With r2SCAN, we obtain for HfTiSnO6 in P42nm a r.m.s. amplitude of thermal vibration of Hf along the c-axis at T = 298 K of 0.055 Å, a √⟨u_⊥c²⟩ of Hf at 298 K of 0.067 Å, a r.m.s. amplitude of thermal vibration of Ti along the c-axis at T = 298 K of 0.058 Å, a √⟨u_⊥c²⟩ of Ti at 298 K of 0.070 Å, a r.m.s. amplitude of thermal vibration of Sn along the c-axis at T = 298 K of 0.051 Å and a √⟨u_⊥c²⟩ of Sn at 298 K of 0.059 Å.
With r2SCAN, we obtain for Fe₆AlGe (iron aluminum germanide) in P4/mmm, No. 123 a r.m.s. amplitude of thermal vibration of Fe along the c-axis at T = 298 K of 0.071 Å, a √⟨u_⊥c²⟩ of Fe at 298 K of 0.071 Å, a r.m.s. amplitude of thermal vibration of Al along the c-axis at T = 298 K of 0.070 Å, a √⟨u_⊥c²⟩ of Al at 298 K of 0.072 Å, a r.m.s. amplitude of thermal vibration of Ge along the c-axis at T = 298 K of 0.070 Å and a √⟨u_⊥c²⟩ of Ge at 298 K of 0.069 Å.
Calculations on Ba3Sr3As4P2 in P-62m with r2SCAN+rVV10 yield a r.m.s. amplitude of thermal vibration of Ba along the c-axis at T = 298 K of 0.099 Å, a √⟨u_⊥c²⟩ of Ba at 298 K of 0.101 Å, a r.m.s. amplitude of thermal vibration of Sr along the c-axis at T = 298 K of 0.105 Å, a √⟨u_⊥c²⟩ of Sr at 298 K of 0.101 Å, a r.m.s. amplitude of thermal vibration of As along the c-axis at T = 298 K of 0.099 Å and a √⟨u_⊥c²⟩ of As at 298 K of 0.111 Å.
With r2SCAN+U+rVV10, we obtain for K₂Mn₃Cl₈ (potassium manganese chloride) in C2/m, No. 12 an rms displacement of K along the a axis at 298 K of 0.147 Å, a u_rms(K) along b at 298 K of 0.179 Å, a r.m.s. amplitude of thermal vibration of K along the c-axis at T = 298 K of 0.169 Å, an rms displacement of Mn along the a axis at 298 K of 0.153 Å, a u_rms(Mn) along b at 298 K of 0.138 Å and a r.m.s. amplitude of thermal vibration of Mn along the c-axis at T = 298 K of 0.133 Å.